First-principles data

## SnCdK2 in Cmcm, Mössbauer signal from 119Sn nuclei
DFT-r2SCAN results
Sn Mössbauer isomer shift with respect to CaSnO3 or SnO2: 2.07 mm/s
quadrupole splitting ΔEQ of Sn: 0.45 mm/s
Vzz(Sn): -4.96 ×10²¹ V/m²
η of the EFG at Sn: 0.77

## SnK4S4 in P42/nmc, Mössbauer signal from 119Sn nuclei
r2SCAN+rVV10 results
Sn Mössbauer isomer shift with respect to CaSnO3 or SnO2: 1.23 mm/s
quadrupole splitting ΔEQ of Sn: 0.04 mm/s
Vzz(Sn): -0.46 ×10²¹ V/m²
η of the EFG at Sn: 0.00

## SnSc5S4 in I4/m, Mössbauer signal from 119Sn nuclei
DFT-r2SCAN results
Sn Mössbauer isomer shift with respect to CaSnO3 or SnO2: 1.97 mm/s
quadrupole splitting ΔEQ of Sn: 0.06 mm/s
Vzz(Sn): -0.74 ×10²¹ V/m²
η of the EFG at Sn: 0.00

## SnMgSr in Pnma, Mössbauer signal from 119Sn nuclei
DFT-r2SCAN results
Sn Mössbauer isomer shift with respect to CaSnO3 or SnO2: 1.78 mm/s
quadrupole splitting ΔEQ of Sn: -0.65 mm/s
Vzz(Sn): 7.52 ×10²¹ V/m²
η of the EFG at Sn: 0.47